We ran PBEsol on Cr3 Mg4 Mn4 Mo4 W1 (space group P-43m, #215) (remark: doubtful) and found that its conventional cell volume (Z = 1) is 224.5 Å³ and its volume per atom is 14.03 Å³.
We ran vdW-DF2 on As4 Hg1 In4 Se1 (space group R3m, #160) and found that its conventional cell volume (hexagonal axes) is 983.6 Å³ and its number of formula units Z is 3.
We ran PET-MAD-S 1.6 (machine-learned potential) on YAu2 intermetallic (space group I4/mmm, #139) and found that its conventional cell volume (6 atoms) is 126.2 Å³ and its volume per atom is 21.04 Å³.
We ran r2SCAN on Sb1 Sn2 Te1 (space group R-3m, #166) and found that its conventional cell volume (hexagonal axes, Z = 3) is 363.2 Å³.